## tetragonal Ni2BaAs2 (space group I4/mmm, #139)
PBEsol+DMFT results
electronic heat capacity coefficient γ: 9.925 mJ/(mol K²)